{"compound": "hexagonal Cu6ZnIn", "space_group": "P-6m2", "method": "r²SCAN", "wavelength (dip in reflectance) [nm]": 400, "reflectance (dip in reflectance) [%]": 41}
{"compound": "tetragonal Hf4MoZn3", "space_group": "P4/mmm", "method": "r²SCAN", "wavelength (dip in reflectance) [nm]": 440, "reflectance (dip in reflectance) [%]": 48}
{"compound": "tetragonal HfPd4Al5", "space_group": "P4/mmm", "method": "r²SCAN", "wavelength (dip in reflectance) [nm]": 420, "reflectance (dip in reflectance) [%]": 35}
{"compound": "rhombohedral Zr2Rh3In2", "space_group": "R-3m", "method": "r²SCAN", "wavelength (dip in reflectance) [nm]": 440, "reflectance (dip in reflectance) [%]": 41}
{"compound": "HfCuZn11", "space_group": "C2/m", "method": "r²SCAN", "wavelength (dip in reflectance) [nm]": 520, "reflectance (dip in reflectance) [%]": 56}
{"compound": "BaZn2In2", "space_group": "I4/mmm", "method": "r²SCAN", "wavelength (dip in reflectance) [nm]": 520, "reflectance (dip in reflectance) [%]": 52}
{"compound": "La8Ir3PdTe4", "space_group": "R-3m", "method": "r²SCAN+rVV10", "wavelength (dip in reflectance) [nm]": 740, "reflectance (dip in reflectance) [%]": 24}
{"compound": "orthorhombic BaSrGe3", "space_group": "Cmmm", "method": "r²SCAN", "wavelength (dip in reflectance) [nm]": 480, "reflectance (dip in reflectance) [%]": 34}
{"compound": "monoclinic CaLaY2Te4", "space_group": "P2/m", "method": "r²SCAN+rVV10", "wavelength (dip in reflectance) [nm]": 520, "reflectance (dip in reflectance) [%]": 10}
{"compound": "cubic Sc12Ni6P", "space_group": "Im-3", "method": "r²SCAN", "wavelength (dip in reflectance) [nm]": 700, "reflectance (dip in reflectance) [%]": 48}
{"compound": "orthorhombic Ca6AuZn5", "space_group": "Cmmm", "method": "r²SCAN", "wavelength (dip in reflectance) [nm]": 580, "reflectance (dip in reflectance) [%]": 44}
{"compound": "cubic Ni2FeS4", "space_group": "Fd-3m", "method": "r²SCAN", "wavelength (dip in reflectance) [nm]": 400, "reflectance (dip in reflectance) [%]": 36}
{"compound": "orthorhombic Sr3Zn3In2", "space_group": "Cmcm", "method": "r²SCAN", "wavelength (dip in reflectance) [nm]": 420, "reflectance (dip in reflectance) [%]": 47}
{"compound": "tetragonal Y3RuAg2", "space_group": "P4/mmm", "method": "r²SCAN", "wavelength (dip in reflectance) [nm]": 390, "reflectance (dip in reflectance) [%]": 34}
{"compound": "cubic CoZn7", "space_group": "Fm-3m", "method": "r²SCAN", "wavelength (dip in reflectance) [nm]": 440, "reflectance (dip in reflectance) [%]": 62}
{"compound": "HfZr3", "space_group": "P63/mmc", "method": "r²SCAN", "wavelength (dip in reflectance) [nm]": 740, "reflectance (dip in reflectance) [%]": 58}
{"compound": "CaLaRu2Si2", "space_group": "P4mm", "method": "r²SCAN", "wavelength (dip in reflectance) [nm]": 400, "reflectance (dip in reflectance) [%]": 35}
{"compound": "tetragonal Ca2AlGe2", "space_group": "P4/mbm", "method": "r²SCAN", "wavelength (dip in reflectance) [nm]": 700, "reflectance (dip in reflectance) [%]": 43}
{"compound": "hexagonal Ba2IrGa3", "space_group": "P63/mmc", "method": "r²SCAN", "wavelength (dip in reflectance) [nm]": 520, "reflectance (dip in reflectance) [%]": 41}
{"compound": "KIrCl6", "space_group": "F-43m", "method": "r²SCAN+rVV10", "wavelength (dip in reflectance) [nm]": 670, "reflectance (dip in reflectance) [%]": 5}
{"compound": "rhombohedral Mg4Ni5Bi4", "space_group": "R3m", "method": "r²SCAN", "wavelength (dip in reflectance) [nm]": 620, "reflectance (dip in reflectance) [%]": 36}
{"compound": "orthorhombic TiAsSe", "space_group": "Immm", "method": "r²SCAN", "wavelength (dip in reflectance) [nm]": 570, "reflectance (dip in reflectance) [%]": 48}
{"compound": "tetragonal GaSnSe2", "space_group": "I4/mcm", "method": "r²SCAN+rVV10", "wavelength (dip in reflectance) [nm]": 480, "reflectance (dip in reflectance) [%]": 29}
{"compound": "tetragonal Pd2Ge", "space_group": "I4/mmm", "method": "r²SCAN", "wavelength (dip in reflectance) [nm]": 400, "reflectance (dip in reflectance) [%]": 40}